## Ta3V3Si2Ge [P-6]
PBEsol+DMFT results
γ: 45.369 mJ/(mol K²)

## CoRbSe₂ [I-4m2]
PBEsol+DMFT results
γ: 9.692 mJ/(mol K²)

## Ge₂HfSe₈Ti [I-4]
PBEsol+DMFT results
γ: 5.69 mJ/(mol K²)

## LaCu3Zn2 [P6/mmm]
r2SCAN meta-GGA results
E_hull: 34 meV atom⁻¹
energy of cohesion: 3.31 eV per atom
DOS(EF): 0.52 per eV per atom
unrenormalized Sommerfeld coefficient γ0: 7.38 mJ/(mol K²)
density ρ: 7.73 g/cm^3

## Au₂CaGe₂ [I4/mmm]
r2SCAN meta-GGA results
E_hull: 40 meV atom⁻¹
energy of cohesion: 3.79 eV per atom
DOS(EF): 0.28 per eV per atom
unrenormalized Sommerfeld coefficient γ0: 3.25 mJ/(mol K²)
density ρ: 9.41 g/cm^3
formation energy with SOC: -0.466 eV per atom
lab value: density = 9.58 g/cm³ (ThCr2Si2 type, X-ray density, X-ray diffraction)

## MgSiO3 [P-1], element: Mg
a learned potential, harmonic, at constant volume, without any electrons' part, on a structure that the potential relaxed and DFT didn't results
constant-volume heat capacity CV at 298 K (MLIP, harmonic approximation): 80.5 J/(mol K)
lab value: MgSiO3 (I): heat capacity = 81.927 J/(mol K) (single crystal, 298.15 K)

## (010) FeSiTi surface [Pnma], 3.9-Å-thick slab
PBEsol+DMFT results
γ: 12.702 mJ/(mol K²)

## CaIn₂Mg₃ [C2/m]
r2SCAN meta-GGA results
E_hull: 39 meV atom⁻¹
energy of cohesion: 2.26 eV per atom
DOS(EF): 0.34 per eV per atom
unrenormalized Sommerfeld coefficient γ0: 4.86 mJ/(mol K²)
density ρ: 3.77 g/cm^3